DFT results

r2SCAN shifted to the HSE06 gap predicts that RbEr2Cu3Se5 (#63) has a refractive index at 589 nm (along a) of 2.95, a refractive index at 589 nm (along b) of 2.95 and a refractive index at 589 nm (along c) of 3.14.

r2SCAN+U shifted to the HSE06 gap gives CoAs2O4 (#84) a refractive index at 589 nm (across c) of 2.01 and a refractive index at 589 nm (along c) of 2.11.

r2SCAN shifted to the HSE06 gap + SOC predicts that Ba2CaUO6 (#14) has a refractive index at 589 nm (along b) of 1.97, a refractive index at 589 nm (at 46° from c) of 1.97 and a refractive index at 589 nm (at 10° from a) of 1.99.

r2SCAN shifted to the HSE06 gap predicts that SrZr2F10 (#15) has a refractive index at 589 nm (at 6° from a) of 1.50, a refractive index at 589 nm (nearly perpendicular to the ab plane) of 1.52 and a refractive index at 589 nm (along b) of 1.52.